Computed values

DFT (PBEsol) run on BiAlO3 (space group R-3, No. 148) finished: E_form = -2.2 eV per atom
r2SCANh run on Ag2MnS2 (space group Cc, No. 9) finished: E_form = -0.6 eV per atom
r2SCAN+rVV10 run on LiPaP2 (space group P2_1/c, No. 14) finished: E_form = -1.0 eV per atom
r2SCAN+rVV10 run on LiCuO2 (space group R-3m, No. 166) finished: E_form = -1.3 eV per atom
r2SCAN+rVV10 run on MnFeGaSe4 (space group I-4) finished: E_form = -0.6 eV per atom
r2SCAN meta-GGA run on HfTaW6Mo (space group P-3m1, No. 164) finished: E_form = 0.0 eV per atom
DFT (PBE) run on SrCuSi (space group P6_3/mmc, No. 194) finished: E_form = -0.3 eV per atom
r2SCAN0 run on LiCl (space group P6_3/mmc, No. 194) finished: E_form = -2.1 eV per atom; vs measured: LiCl (Fm-3m): formation enthalpy = -408.6 kJ/mol, or -2.117 eV/atom (298 K)
LAK run on Heusler LiIrGa2 (remark: doubtful: it includes the strain energy of another functional's geometry) finished: E_form = -0.6 eV per atom
r2SCAN meta-GGA run on Ni2PdBe2 (space group P4/mmm, No. 123) finished: E_form = -0.4 eV per atom
vdW-DF-cx run on SrPbS2 (space group R-3m, No. 166) finished: E_form = -1.4 eV per atom
DFT-LDA run on VReS3Se (space group P3m1, No. 156) (remark: doubtful: it includes the strain energy of another functional's geometry) finished: E_form = -0.7 eV per atom
r2SCAN meta-GGA run on BaCrH4 (space group P4/mmm, No. 123) finished: E_form = -0.3 eV per atom
DFT (PBE) run on LuNiC2 (space group Amm2, No. 38) finished: E_form = -0.3 eV per atom
r2SCAN meta-GGA run on Ba2La2Co4O11 (space group Pmmm, No. 47) finished: E_form = -2.3 eV per atom
r2SCAN meta-GGA run on CaYPd4Au2 (space group I4/mmm, No. 139) finished: E_form = -0.8 eV per atom
r2SCAN+U run on Li2VO(PO4) (space group C2/c, No. 15) finished: E_form = -2.5 eV per atom
r2SCAN+D4 run on HgNb2O6 (space group C2/m, No. 12) finished: E_form = -2.4 eV per atom
r2SCAN+U run on CoV2O6 (space group C2/c, No. 15) finished: E_form = -2.1 eV per atom
DFT (PBE) run on NbWCN (space group P3m1, No. 156) finished: E_form = -0.6 eV per atom
r2SCAN+rVV10 run on Ru2CuSb (space group Fm-3m, No. 225) finished: E_form = 0.0 eV per atom
r2SCAN+D4 run on AgAsS (space group Pnma, No. 62) finished: E_form = -0.1 eV per atom
PET-OMAD-S (machine-learned potential) run on Mg4Ag4Sb3As (space group P-43m, No. 215) finished: E_form = -0.2 eV per atom
r2SCAN meta-GGA run on Ni2CoSiS4 (space group C2, No. 5) finished: E_form = -0.5 eV per atom